Simulation summary

r2SCAN+U run on tetragonal strontium manganese ruthenium oxide (Sr2MnRuO6) (I4/m) finished: magnetic moment per atom = 0.00 Bohr magnetons per atom
PBEsol run on hexagonal lanthanum iron aluminum silicide (La3FeAl3Si2) (P-62m), (10-10) face, slab thickness = 18.3 Å finished: E_surf = 1.16 J m-2
r2SCAN run on tetragonal intermetallic Re2Al (I4/mmm) finished: worst-axis ρ_0λ = 13.8 ×10⁻¹⁶ Ω m²
r2SCAN run on tetragonal niobium germanide (NbGe2) (I4/mmm) finished: Drude plasma frequency = 5.48 eV, √⟨v_F²⟩ = 8.18 ×10⁵ m/s, electrical resistivity times electron MFP = 13.9 ×10⁻¹⁶ Ω m², lowest Drude plasma frequency = 4.65 eV, highest plasma frequency ω_p in any direction = 5.85 eV, ρ × λ (best axis) = 12.6 ×10⁻¹⁶ Ω m²
HSE06 run on triclinic lithium protactinium oxide (Li7PaO6) (P1) finished: calculated E_gap = 5.53 eV
r2SCAN run on rhombohedral intermetallic Ca3LaRh8 (R3m) finished: average QTAIM charge of Ca = 1.34 e, average QTAIM charge of La = 1.43 e, average QTAIM charge of Rh = -0.68 e
r2SCAN + spin-orbit coupling run on cubic ordered GaAs0.75P0.25 (P-43m), positive charge carriers (holes) finished: thermopower at room temperature for a doping level of 1e+18 cm⁻³ = 444 uV/K, thermopower at room temperature for a doping level of 1e+19 cm⁻³ = 253 uV/K, thermopower at room temperature for a doping level of 1e+20 cm⁻³ = 106 uV/K, thermopower at room temperature for a doping level of 1e+21 cm⁻³ = 40 uV/K
r2SCAN run on orthorhombic intermetallic Hf7TaNi4 (Imma) finished: cell volume per atom = 17.7 Å³ per atom
r2SCAN+U+rVV10 run on monoclinic cesium sodium cobalt chloride (CsNaCoCl4) (P21/m) finished: energy above the hull (EAH) = 50 meV/atom, theoretical density = 3.00 g/cm^3
r2SCAN run on tetragonal intermetallic La5AgZn4 (P4/mmm) finished: volume dependence of the magnetic moment, ∂ln m/∂ln V = 2.90, modulus of hydrostatic compression = 50.3 GPa
r2SCAN+rVV10 run on rhombohedral CsPuSeS (R3m) finished: absolute value of the spin moment μ_S at the Pu site (SOC included) = 4.59 μ_B, net spin moment μ_S from a spin-orbit calculation = 4.85 μB per formula unit
r2SCAN run on rhombohedral barium scandium gallium oxide (BaScGa2O6) (R-3) finished: cell volume per atom = 15.0 Å³ per atom